Simulation summary

We ran r2SCAN+rVV10 on a fcc Al(111)/scheelite CaWO4(101) stack (remark: this method failed a lab check: work of separation) and found that its separation work is 0.605 J m-2.
When oxygen vacancy migration in tetragonal β-bismuth oxide (ion charge: -2, path: the easiest) is calculated with HSE06 on a learned potential's paths, the barrier height for migration is 0.71 eV.
We ran HSE06 hybrid DFT on rhombohedral ordered ZnS0.8Te0.2 (space group R3m, #160) (at a pressure of 4.5 GPa) and found that its lowest optical-branch frequency at the BZ center (negative for an imaginary mode) is 35.07 cm⁻¹.
When Hg3CdS2Se2 (space group Cmm2) is calculated with HSE06 hybrid DFT, the theoretical min. direct gap is 0.452 eV.